Computed values

triclinic FeV₂(PO₄)₃ (P-1, #2) was studied in HSE06, where its calculated minimum vertical gap between the valence and conduction bands equals 1.43 eV. tetragonal LaRh₂SbP (P4/nmm, #129) was studied in r2SCAN, where its 11 component of the elastic stiffness tensor in Voigt notation equals 226 GPa, its 12 component of the elastic stiffness tensor in Voigt notation equals 86.6 GPa, its 13 component of the elastic stiffness tensor in Voigt notation equals 99.2 GPa, its 33 component of the elastic stiffness tensor in Voigt notation equals 214 GPa, its 44 component of the elastic stiffness tensor in Voigt notation equals 63.6 GPa and its 66 component of the elastic stiffness tensor in Voigt notation equals 56.9 GPa. Within r2SCAN+U, monoclinic LiPuO₄ (P2₁/c, #14) is found to have an energy above the convex hull of 81 meV/atom and a D_calc of 6.75 g/cc. Within r2SCAN, cubic Ca₆ZrS₈ (Fm-3m, #225) is found to have a cV(298 K) of 0.583 kJ/(kg K). Within r2SCAN, monoclinic Sc₆PSe₂S₃ (C2/m, #12) is found to have a main component Vzz of the EFG tensor at P of -0.28 ×10²¹ V/m², an electric field gradient asymmetry η at the phosphorus nucleus of 0.35, a main component Vzz of the EFG tensor at Se of 0.69 ×10²¹ V/m² and an electric field gradient asymmetry η at the selenium nucleus of 0.25. A neutral Nb antisite on the Ta site (Nb_Ta) (next to 12 Co and 4 Ta) in tetragonal ordered Ta₀.₇₅Nb₀.₂₅Co₂ (P-4m2, #115) (24-atom supercell) was studied in PBEsol+DMFT, where its largest paramagnetic-state d-shell local moment at long times equals 0.288 μ_B and its max. d-shell μ_inst equals 1.756 μ_B. Within r2SCAN+SOC, Mo3W3Pt2 (C2) (remark: doubtful: it includes the strain energy of another functional's geometry) is found to have a mixing energy relative to Mo₃Pt and W₃Pt in the P2/m structure of 3.065 meV/atom. Within HSE06+D3, zinc-blende BeSe (F-43m) is found to have a cell volume per atom of 16.4 Å³/atom. Within r2SCAN with HSE06 band edges, interstitial S in In2S3 (I41/amd) is found to have a number of unpaired electrons (q = +2) of 0.00, a number of unpaired electrons (q = +1) of 1 and a number of unpaired electrons (q = 0) of 0.00. monoclinic BiP₅ (P2₁/m, #11) was studied in HSE06, where its calculated band gap equals 0.00 eV. melt-quenched amorphous Cu₆₄La₂₃Al₁₃ was studied in r2SCAN (remark: a learned potential made the glass), where its KG electrical resistivity at 300 K equals 145 μΩ cm. Within PBE+D3, cubic LaOs₄Sb₁₂ (Im-3, #204) is found to have a ΔEf of -0.21 eV atom⁻¹.